Calculated properties

crystal; space group; theory; calculated optical absorption onset relative to E_g [eV]; direct absorption edge (α = 10 μm⁻¹) [eV]; 589 nm absorption coefficient due to k-conserving transitions [per μm]; η_max of an ideal 0.5 μm thick solar cell (direct transitions only) [%]
BiCa₄AsBr₂; P2/m; r²SCAN shifted to the HSE06 gap with spin–orbit coupling; 0.20; 2.29; 7.3; 25.7
Sr2VN3; C2/c; r²SCAN shifted to the HSE06 gap; 0.02; 3.14; 0.00; 11.1
sodium radium antimonide Na₄RaSb₂; R3̄m; r²SCAN+rVV10 shifted to the HSE06 gap; 0.04; 2.08; 12; 31.1
InHgPSe; R3m; r²SCAN+rVV10 shifted to the HSE06 gap; 0.05; 2.14; 9.6; 19.8
rubidium potassium osmium oxide Rb₂KOsO₄; I4/mmm; r²SCAN shifted to the HSE06 gap; 0.97; 4.63; 0.018; 2.2
lithium cerium manganese sulfide Li₂CeMnS₄; Imma; r²SCAN shifted to the HSE06 gap; 0.08; 1.76; 21; 29.9
ZrV(PO4)3; R3c; r²SCAN shifted to the HSE06 gap; 0.03; 2.88; 0.00; 9.6
lead tin sulfide Pb₂SnS₄; Cmmm; r²SCAN shifted to the HSE06 gap with spin–orbit coupling; 0.82; 2.11; 10; 7.0
strontium aluminum antimonide Sr₅Al₂Sb₆; Pnma; r²SCAN+rVV10 shifted to the HSE06 gap; 0.29; 1.91; 17; 24.2
Sr₃As₂F; C2/c; r²SCAN+rVV10 shifted to the HSE06 gap; 0.11; 2.58; 3.8; 26.4
sodium cadmium zirconium sulfide Na₂CdZrS₄; P2/m; r²SCAN shifted to the HSE06 gap; 0.25; 2.93; 0.86; 17.7
bismuth aluminum selenide BiAlSe; P2₁/m; r²SCAN shifted to the HSE06 gap with spin–orbit coupling; 0.14; 1.85; 18; 12.9